Computed values

Calculations on Ba2BiPdS (space group #194) with a learned potential, harmonic, at constant volume, on a structure that the potential relaxed and DFT didn't yield a MLIP harmonic CV(298 K) of 121.5 J/(mol K). With PET-OMat, harmonic, at constant volume, on a structure that the potential relaxed and DFT didn't, we obtain for CeU2O6 (space group P-1) a MLIP harmonic CV(298 K) of 189.9 J/(mol K). Calculations on SbBO3 (space group P21/c) with a learned potential, harmonic, at constant volume, on a structure that the potential relaxed and DFT didn't yield a MLIP harmonic CV(298 K) of 80.0 J/(mol K). With a learned potential, harmonic, at constant volume, on a structure that the potential relaxed and DFT didn't, we obtain for CuLa2RbS3Te (space group #63) (element: Cu) a MLIP harmonic CV(298 K) of 189.6 J/(mol K).